DFT results

Q: What does r2SCAN give for Co₂MnCr [P4/mmm]?
A: The wavelength (dip in reflectance) is 630 nm and the reflectance (dip in reflectance) is 49 %.

Task: estimate the r2SCAN result for ScYB₁₂ [P4/mmm].
Answer: states at the Fermi level 0.15 per eV per atom

Task: estimate the r2SCAN and r2SCAN+rVV10 result for Ga₂TeSe₂ [Cc] (remark: signs depend on the cell's orientation).
Answer: Pockels coefficient (r53) 0.93 pm/V, Pockels coefficient (r62) 0.50 pm/V, Pockels coefficient (r21) 0.45 pm/V and Pockels coefficient (r31) -0.11 pm/V

Q: What does r2SCAN give for PtNi₂Co [P4/mmm]?
A: The shear modulus is 104 GPa and the Young's modulus is 269 GPa.

Q: What does r2SCAN+rVV10 with HSE06 band edges give for bcc V(100) on top of hexagonal InN(112̄0) (remark: this method failed a lab check: a barrier's change between two metals on one substrate)?
A: The electron barrier is -0.66 eV and the hole barrier is 1.34 eV.

Task: estimate the r2SCAN result for Ca₄Sr₃Ba₄ [C2/m].
Answer: electrons per atom (filled shells, Ba 5p) 6.0 and band centre from the Fermi level (filled shells, Ba 5p) -14.54 eV

Q: What does r2SCAN+rVV10 give for CeCs₂S₂Br₂ [I4/mmm]?
A: The energy above hull is 90 meV/atom, the cohesive energy is 4.12 eV/atom and the density is 4.09 g/cm³.

Q: What does r2SCAN+rVV10 give for monoclinic thallium gallium diselenide?
A: The energy above hull is 0.0 meV/atom, the cohesive energy is 3.37 eV/atom, the density is 6.47 g/cm³ and the formation energy with spin-orbit coupling is -0.633 eV/atom.
When TlGaSe2 (C2/c) is measured, the density is 6.4 g/cm³.

Task: estimate the r2SCAN result for Sr4Mg3Ag2 [C2/m].
Answer: absorption of a small sphere in water (400 to 700 nm) 43 μm²/μm³ and absorption of a small sphere in water (700 to 1350 nm) 4.8 μm²/μm³

Q: What does r2SCAN+rVV10 give for C10H6AgNO2 [C2/c]?
A: The elastic constant (C46) is -8.6 GPa.

Q: What does r2SCAN give for TiPt₂Si [Cmcm]?
A: The absorption of a small sphere in water (400 to 700 nm) is 11 μm²/μm³ and the absorption of a small sphere in water (700 to 1350 nm) is 3.3 μm²/μm³.

Q: What does r2SCAN + spin-orbit coupling give for valence-band holes in C₆H₁₈O₈P₂Zn [C2/c]?
A: The Seebeck coefficient at 600 K (doping 1e+18 per cm³) is 750 μV/K, the Seebeck coefficient at 600 K (doping 1e+19 per cm³) is 551 μV/K, the Seebeck coefficient at 600 K (doping 1e+20 per cm³) is 352 μV/K and the Seebeck coefficient at 600 K (doping 1e+21 per cm³) is 149 μV/K.

Q: What does PBEsol give for ZnTa [P4/mmm]?
A: The lowest optical phonon at the zone centre (negative if imaginary) is 161.9 cm⁻¹, the resistivity from phonons at 300 K (in the basal plane) is 8.047 μΩ cm, the resistivity from phonons at 300 K (along c) is 34.17 μΩ cm, the electron-phonon coupling constant λ is 0.413 and the electrons' mean free path at 300 K is 11.21 nm.

Q: What does r2SCAN with HSE06 band edges give for Hᵢ in W₂BaTeO₉ [P2₁] (under the most favorable growth conditions for the defect)?
A: The formation energy with Fermi level in mid gap is 0.40 eV.

Q: What does r2SCAN give for Rb₅SbO₅ [C2]?
A: The electron density of states mass is 0.43 m_e, the effective density of conduction states at 300 K is 7.1e+18 per cm³, the distance to the next conduction band is 1.83 eV, the hole mass is 6.4 m_e, the hole density of states mass is 14 m_e and the effective density of valence states at 300 K is 1.3e+21 per cm³.

Task: estimate the HSE06 + spin-orbit coupling result for the SiSn (Sn content 6.25%)/SiGe (Ge content 87.5%) heterojunction (substrate: Si₀.₅Ge₀.₅(001)).
Answer: electron barrier from the first layer into the second 0.506 eV, hole barrier from the first layer into the second -0.588 eV, calculated first layer's gap 0.859 eV and calculated second layer's gap 0.777 eV